First-principles data

With MACE-MPA-0 (machine-learned potential), we obtain for cadmium orthosilicate [I4/mmm, no. 139] a volume of the unit cell (Z = 2) of 151.9 Å³.